Simulation summary

Compound & Symmetry & System & Theory & Remark & Theoretical band gap [eV] & measured \\
\hline
NaLi₂ErO₃ & P2₁/c, monoclinic & - & HSE06 hybrid DFT & 4f levels left out & 6.3 & - \\
BiSeBr (bismuth selenobromide) & P6₃mc, hexagonal & +0.75% biaxial strain parallel to (0001) & RS-DDH+SOC & - & 1.2 & unstrained BiSeBr (Pnma): optical gap = 1.54 eV (light polarised E perpendicular to c) \\